{"compound": "Cs2TlMoBr6", "space_group": "Fm-3m", "method": "r²SCAN+U+rVV10 shifted to the HSE06 gap", "energy at which direct absorption first reaches 10 per micrometre [eV]": 3.49, "direct optical absorption coefficient α at λ = 589 nm [per μm]": 0.00, "maximum theoretical PV efficiency for a 0.5-micrometer-thick absorber (direct absorption only) [%]": 1.8}